LaAgGeTe3 (P2_1/m, #11); r2SCAN+rVV10; elastic shear modulus 24.2 GPa; Young modulus 60.3 GPa; Poisson's ratio ν 0.25; volumetric mass density 6.63 g/cm³; bulk modulus (K) 37.3 GPa; universal anisotropy index A^U 1.2
iron silicide (Fe5Si) (P-3m1, #164); r2SCAN meta-GGA; elastic shear modulus 49.0 GPa; Young modulus 135 GPa; Poisson's ratio ν 0.37; volumetric mass density 7.42 g/cm³; bulk modulus (K) 177 GPa; universal anisotropy index A^U 19
Ba2CaBi2 intermetallic (P-3m1, #164); r2SCAN+rVV10; elastic shear modulus 8.9 GPa; Young modulus 24.2 GPa; Poisson's ratio ν 0.35; volumetric mass density 5.73 g/cm³; bulk modulus (K) 27.5 GPa; universal anisotropy index A^U 4.0
α-CaZn2(PO4)2; r2SCAN meta-GGA; elastic shear modulus 31.9 GPa; Young modulus 82.7 GPa; Poisson's ratio ν 0.30; volumetric mass density 3.64 g/cm³; bulk modulus (K) 65.9 GPa; universal anisotropy index A^U 0.63
A15 V3Si; r2SCAN meta-GGA; elastic shear modulus 86 GPa
Bi2Fe4O9 (Pbam); r2SCAN+U; elastic shear modulus 45 GPa; Young modulus 116 GPa
Ag3GeTe4 (I-42m); r2SCAN+rVV10; elastic shear modulus 9.7 GPa; Young modulus 27.2 GPa; Poisson's ratio ν 0.41; volumetric mass density 6.17 g/cm³; bulk modulus (K) 49.0 GPa; universal anisotropy index A^U 1.2
Hf6RuMo11O48 (Cm); r2SCAN+rVV10; elastic shear modulus 22 GPa; Young modulus 56 GPa
C6H4Cl2 (P2_1/c, #14); r2SCAN+rVV10; elastic shear modulus 5.2 GPa; Young modulus 13.6 GPa; Poisson's ratio ν 0.30; volumetric mass density 1.67 g/cm³; bulk modulus (K) 10.8 GPa; universal anisotropy index A^U 0.53
Y5Si3H (P63/mcm); r2SCAN meta-GGA; elastic shear modulus 61 GPa; Young modulus 146 GPa
TaNiAu intermetallic (C2/m, #12); r2SCAN meta-GGA; elastic shear modulus 60.5 GPa; Young modulus 166 GPa; Poisson's ratio ν 0.37; volumetric mass density 16.1 g/cm³; bulk modulus (K) 209 GPa; universal anisotropy index A^U 5.0
VCuZn intermetallic (I4mm, #107); r2SCAN meta-GGA; elastic shear modulus 65.5 GPa; Young modulus 168 GPa; Poisson's ratio ν 0.28; volumetric mass density 7.62 g/cm³; bulk modulus (K) 127 GPa; universal anisotropy index A^U 1.5
YScPt2 intermetallic (P2_1/m, #11); r2SCAN meta-GGA; elastic shear modulus 37.4 GPa; Young modulus 101 GPa; Poisson's ratio ν 0.35; volumetric mass density 11 g/cm³; bulk modulus (K) 106 GPa; universal anisotropy index A^U 1.6
V5CrMn4 intermetallic (P4/mmm, #123); r2SCAN meta-GGA; elastic shear modulus 85.6 GPa; Young modulus 199 GPa; Poisson's ratio ν 0.16; volumetric mass density 6.75 g/cm³; bulk modulus (K) 97.4 GPa; universal anisotropy index A^U 0.20
ScNiRuIn (F-43m); r2SCAN meta-GGA; elastic shear modulus 68.6 GPa; Young modulus 179 GPa; Poisson's ratio ν 0.30; volumetric mass density 8.42 g/cm³; bulk modulus (K) 151 GPa; universal anisotropy index A^U 0.30
Ca2Ag3InAl4 intermetallic (P-4m2, #115); r2SCAN meta-GGA; elastic shear modulus 24.8 GPa; Young modulus 66.2 GPa; Poisson's ratio ν 0.33; volumetric mass density 4.89 g/cm³; bulk modulus (K) 66.6 GPa; universal anisotropy index A^U 0.50
Sr3Co2O6 (C2/m); r2SCAN+U; elastic shear modulus 56 GPa; Young modulus 145 GPa
SrCa2Ga6 intermetallic (P6/mmm, #191); r2SCAN meta-GGA; elastic shear modulus 36.4 GPa; Young modulus 88.0 GPa; Poisson's ratio ν 0.21; volumetric mass density 4.53 g/cm³; bulk modulus (K) 47.8 GPa; universal anisotropy index A^U 0.59
lutetium nickel silicide (LuNi2Si2) (I4/mmm, #139); r2SCAN meta-GGA; elastic shear modulus 75.0 GPa; Young modulus 193 GPa; Poisson's ratio ν 0.29; volumetric mass density 8.12 g/cm³; bulk modulus (K) 152 GPa; universal anisotropy index A^U 0.23
RaLaFe2O5 (Pmma); r2SCAN+U; elastic shear modulus 60 GPa; Young modulus 157 GPa
NdZrIr intermetallic (P4/nmm, #129); r2SCAN meta-GGA; elastic shear modulus 26 GPa; Young modulus 71 GPa
Mg2MnRh3 intermetallic (Cmmm, #65); r2SCAN meta-GGA; elastic shear modulus 75.9 GPa; Young modulus 193 GPa; Poisson's ratio ν 0.27; volumetric mass density 7.93 g/cm³; bulk modulus (K) 141 GPa; universal anisotropy index A^U 0.32
SrLaFe3O7 (P21); r2SCAN+U; elastic shear modulus 36 GPa; Young modulus 97 GPa
cobalt boride (Co5B16) (Pmma, #51); r2SCAN meta-GGA; elastic shear modulus 187 GPa; Young modulus 457 GPa; Poisson's ratio ν 0.22; volumetric mass density 5.17 g/cm³; bulk modulus (K) 275 GPa; universal anisotropy index A^U 0.15